Computed values

| compound | theory | remark | result |
|---|---|---|---|
| amorphous Al57Si36Mg7 oxide | r2SCAN+rVV10 | a learned potential made the glass | mean Z*_Al 2.74 e; mean Z*_Mg 2.07 e; mean Z*_O -1.73 e; mean Z*_Si 3.17 e |
| amorphous zirconium hafnium germanium oxide (Hf/(Zr+Hf+Ge) = 0.37, Ge/(Zr+Hf+Ge) = 0.22) | r2SCAN+rVV10 | a learned potential made the glass | mean Z*_Ge 3.76 e; mean Z*_Hf 4.95 e; mean Z*_O -2.37 e; mean Z*_Zr 5.13 e |
| amorphous B₀.₆N₀.₄:H (5 at.% H, 3.420 g/cc) | r2SCAN+rVV10 | a learned potential made the glass; the glass is under strong stress | mean Z*_B 1.42 e; mean Z*_H -0.07 e; mean Z*_N -2.13 e |
| amorphous Si56B44 oxide | r2SCAN+rVV10 | a learned potential made the glass; the cells have voids | mean Z*_B 2.23 e; mean Z*_O -1.58 e; mean Z*_Si 3.25 e |